Calculated properties

We ran r2SCAN on the Hf-V-Fe compound Hf3VFe4 [P4/mmm] and found that its magnitude of the Hf spin magnetic moment with spin-orbit coupling is 0.33 μ_B, its magnitude of the V spin magnetic moment with spin-orbit coupling is 1.68 μ_B and its net spin moment with SOC is 2.50 μB per formula unit.

When O-site N in bismuth zinc vanadium oxide BiZn2VO6 [P-1] (site 2i at 0.44 0.62 0.19) is calculated with r²SCAN with HSE06 band edges, the full width at half maximum of the emission band at 300 K for electron capture at charge 0 is 0.60 eV.

When the cerium plutonium phosphide Ce5PuP6 [C2/m] is calculated with r2SCAN, the net magnetic moment μ is 0.00 μB/atom.

We ran r2SCAN on the Ti-Ni-Cu compound Ti2Ni3Cu3 [Pmm2] and found that its V/N is 12.0 A^3/atom.

We ran r2SCAN on the strontium bismuth oxide SrBi2O6 [P-31m] and found that its m*_DOS (electrons) is 0.43 m₀, its effective density of states in the conduction band at 300 K is 7e+18 per cm³, its splitting between the lowest and second-lowest conduction bands is 2.16 eV, its effective mass of holes is 5.3 m₀, its density of states effective mass of holes is 8.6 m₀ and its valence band effective density of states Nv at 300 K is 6.3e+20 per cm³.

We ran rVV10 on Sr3Bi2S4Te2 [R-3m] and found that its ΔEf is -1.43 eV atom⁻¹.

We ran r²SCAN+U+rVV10 on Cs2RbTiBr6 [Pmmn] and found that its net magnetic moment μ is 0.10 μB/atom.

We ran PBEsol on Ba2SrMnSO5 [I4mm] and found that its net magnetic moment μ is 0.10 μB/atom.